DFT results

Cs₃NaMn₂I₉ in P-3m1 by r²SCAN+U+rVV10 => magnetisation 0.18 T, spin polarisation at Fermi level 62 %
NaEuCu₂F₈ in I422 by r²SCAN+U => magnetisation 0.62 T